crystal	space group	functional	result
CsBe2Cl5	C2	r2SCAN+rVV10	ΔHf -1.93 eV/atom
Sc4SiN3	P6_3/mmc	DFT-r2SCAN	mean net atomic charge of Sc from Bader analysis 1.76 e; mean net atomic charge of Si from Bader analysis -1.27 e; mean net atomic charge of N from Bader analysis -1.92 e